We ran HSE06 on Sr₂OSe (Cmcm) and found that its unit-cell volume (16 atoms) is 408.8 Å³.